Computed values

formula  space group  method  remark  result
Mg3Te2I2  P-3m1  r2SCAN+rVV10  -  cell volume V (7 atoms) 207.1 Å³
Hf$_{2}$N$_{2}$Se  P$\bar{3}$m1  r2SCAN meta-GGA  -  cell volume V 74.87 Å³; number of atoms in the cell 5
KNaSeS  P3m1  r2SCAN meta-GGA  -  cell volume V (4 atoms) 115.8 Å³; volume per atom 28.96 Å³
K2NiF4-type potassium tetrafluorozincate  -  SevenNet-l3i5 (machine-learned potential)  -  cell volume V 227.9 Å³; number of atoms in the cell 14
BeAg2SiTe2Se2  C2  SevenNet-l3i5 (machine-learned potential)  -  cell volume V (16 atoms) 416.1 Å³; volume per atom 26.00 Å³
Tc$_{2}$H  P$\bar{3}$1m  DFT-LDA  -  cell volume V (9 atoms) 88.20 Å³
Ge6SeTe5  Cm  DFT (PBEsol)  -  cell volume V 609.3 Å³; number of atoms in the cell 24
Sr2SnSe3  P-3m1  vdW-DF3-opt1  -  cell volume V 173.2 Å³; number of formula units Z 1
VScCoS$_{4}$  I$\bar{4}$2d  r2SCAN+rVV10  -  cell volume V (Z = 16) 2084 Å³; volume per atom 18.61 Å³
CuPt-ordered In2SbAs  R3m  r2SCAN+rVV10  -  cell volume V (hexagonal axes) 376.3 Å³; number of atoms in the cell 12
AlFe$_{4}$U  F$\bar{4}$3m  rVV10  doubtful  cell volume V 336.1 Å³; number of formula units Z 4
CuAu-ordered GaP$_{0.5}$As$_{0.5}$  -  DFT-LDA  -  cell volume V (4 atoms) 84.36 Å³
Ag$_{2}$YLa  P4/mmm  optPBE-vdW  -  cell volume V 104.4 Å³; number of formula units Z 1; volume per atom 26.10 Å³
AlAu$_{8}$  C2/m  DFT (PBEsol)  -  cell volume V (Z = 2) 306.3 Å³
Hf3TaS2TeSe5  Pm  HSE06+D3(BJ)  -  cell volume V 273.6 Å³; number of formula units Z 1
VNa$_{2}$PN$_{4}$  I$\bar{4}$  r2SCAN meta-GGA  -  cell volume V 197.8 Å³; number of atoms in the cell 16; volume per atom 12.36 Å³
Ga$_{2}$CuInO$_{4}$  P$\bar{6}$m2  MACE-MPA-0 (machine-learned potential)  -  cell volume V (Z = 1) 99.37 Å³
ordered GaAs$_{0.75}$P$_{0.25}$  P$\bar{4}$3m  r2SCAN meta-GGA  -  cell volume V 176.5 Å³; number of atoms in the cell 8; volume per atom 22.06 Å³
Ti$_{3}$TaSi$_{3}$Ge  Pm  DFT (PBEsol)  -  cell volume V 118.9 Å³; number of formula units Z 1; volume per atom 14.86 Å³
AgNa$_{3}$O  Pm$\bar{3}$m  BLYP+D3(BJ)  -  cell volume V (Z = 1) 90.05 Å³; volume per atom 18.01 Å³
ordered AlP$_{0.5}$As$_{0.5}$  R3m  PET-OMat-S (machine-learned potential)  -  cell volume V (hexagonal axes) 532.0 Å³; number of atoms in the cell 24
Al$_{7}$Ti$_{3}$  C2/m  SG4  -  cell volume V 311.4 Å³; number of formula units Z 2
AlHfCN  P3m1  r2SCAN+D3(BJ)-ATM  -  cell volume V 44.34 Å³; number of atoms in the cell 4; volume per atom 11.08 Å³
VTaC  P3m1  PET-OMat-S (machine-learned potential)  -  cell volume V 37.40 Å³; number of atoms in the cell 3
Pd3Nb2S8  P-3m1  rVV10  -  cell volume V (13 atoms) 321.5 Å³
RuCa$_{7}$O$_{7}$  P4/nmm  r2SCAN meta-GGA  -  cell volume V 414.9 Å³; number of atoms in the cell 30
B$_{3}$AlP$_{4}$  P$\bar{4}$m2  GFN1-xTB (tight binding)  -  cell volume V 113.1 Å³; number of formula units Z 1
AgGaC4P2N2  Cmm2  r2SCAN meta-GGA  -  cell volume V 547.7 Å³; number of formula units Z 2
InMg$_{2}$N  R$\bar{3}$m  HSE12+SOC  -  cell volume V (hexagonal axes) 204.3 Å³; number of formula units Z 3
Sn$_{2}$InNi$_{3}$  P6/mmm  DFT-LDA  -  cell volume V (Z = 1) 97.39 Å³; volume per atom 16.23 Å³
sulfur (S)  R$\bar{3}$m  PBEsol+D3  -  cell volume V (hexagonal axes) 120.5 Å³; number of atoms in the cell 6
InNaRb$_{2}$I$_{4}$  P2/m  PET-MAD-S 1.6 (machine-learned potential)  -  cell volume V 347.4 Å³; number of atoms in the cell 8